formula & space group & method & remark & result \\
\hline
Ag$_{3}$SbS$_{4}$ & R3c & r²SCAN & - & unit cell volume (hexagonal axes) 1117 Å³; number of formula units Z 6; volume per atom 23.27 Å³ \\
NiFe & P-6m2 & PET-OMat-S (machine-learned potential) & - & unit cell volume 20.76 Å³; number of atoms in the cell 2; volume per atom 10.38 Å³ \\
Mg$_{2}$Si$_{2}$P$_{3}$Sb & C2 & r²SCAN & - & unit cell volume 365.5 Å³; number of formula units Z 2; volume per atom 22.84 Å³ \\
anti-Ruddlesden-Popper Ba$_{4}$Sb$_{2}$O & I4/mmm & RPBE & - & cell volume V (14 atoms) 531.1 Å³ \\
Ni$_{2}$O(OH)$_{2}$ & R$\bar{3}$m & r²SCAN+U+rVV10 & - & conventional cell volume (hexagonal axes, Z = 3) 166.3 Å³ \\
Ag$_{3}$Zn$_{3}$CdSn & Pmm2 & PBE & - & volume of the unit cell (Z = 1) 151.9 Å³ \\
CuGaCl$_{4}$ & P2/m & PBE+D3(BJ) & - & conventional cell volume (Z = 1) 126.9 Å³ \\
TaW3Si8 & Cmmm & PBEsol & - & unit cell volume 326.8 Å³; number of formula units Z 2 \\
Sr$_{3}$As$_{4}$ & Fdd2 & PBEsol & - & unit cell volume 1555 Å³; number of formula units Z 8 \\
(H$_{3}$O)Cl$_{3}$·H$_{2}$O & P2$_{1}$/m & r²SCAN+D4 & - & conventional cell volume 289.2 Å³; number of atoms in the cell 20; volume per atom 14.46 Å³ \\
InFeF6 & P-1 & r²SCAN+rVV10 & - & unit cell volume 103.2 Å³; number of atoms in the cell 8 \\
ordered Rb$_{0.5}$Na$_{0.5}$PbSb$_{0.5}$As$_{0.5}$ & Cm & PET-MAD-S 1.6 (machine-learned potential) & - & unit-cell volume 820.8 Å³; number of atoms in the cell 24 \\
Zn$_{3}$MnSe$_{4}$ & P$\bar{4}$3m & r²SCAN & - & unit cell volume (8 atoms) 186.9 Å³; volume per atom 23.36 Å³ \\
lakargiite (CaZrO$_{3}$) & - & r²SCAN & - & unit cell volume (20 atoms) 258.0 Å³; volume per atom 12.90 Å³ \\
RbKAg$_{2}$Te$_{2}$ & P$\bar{3}$m1 & r²SCAN & - & volume of the conventional unit cell 198.8 Å³; number of formula units Z 1 \\
CdGaS$_{2}$Cl & P2/m & MACE-MPA-0 (machine-learned potential) & - & volume of the unit cell 121.6 Å³; number of formula units Z 1; volume per atom 24.33 Å³ \\
Sn3SiO8 & Immm & MACE-MPA-0+D3(BJ) (machine-learned potential) & - & cell volume 268.5 Å³; number of formula units Z 2; volume per atom 11.19 Å³ \\
Ta$_{2}$NiB$_{2}$ & Immm & r²SCAN & - & volume of the conventional unit cell (10 atoms) 109.9 Å³ \\
Na$_{3}$AlF$_{6}$ & I4/mmm & MS-PBEl & - & conventional cell volume 301.1 Å³; number of formula units Z 2 \\
C$_{8}$H$_{24}$In$_{2}$N$_{2}$ & P2$_{1}$/c & HSE06+D3 & doubtful: two programs disagree under rVV10 & conventional cell volume 693.0 Å³; number of atoms in the cell 72; volume per atom 9.626 Å³ \\
ZnPbAs2 & I-42d & PET-OMat-S (machine-learned potential) & - & unit cell volume (Z = 4) 443.6 Å³ \\
(HS$_{2}$O$_{7}$)(N$_{2}$S$_{3}$) & P$\bar{1}$ & r²SCAN+D4 & - & unit cell volume (30 atoms) 433.5 Å³; volume per atom 14.45 Å³ \\
HgCdTe$_{2}$ & P$\bar{4}$m2 & PBE & - & cell volume 145.3 Å³; number of formula units Z 1 \\
low cristobalite (SiO$_{2}$) & - & Tersoff (force field) & - & unit-cell volume (Z = 4) 183.7 Å³ \\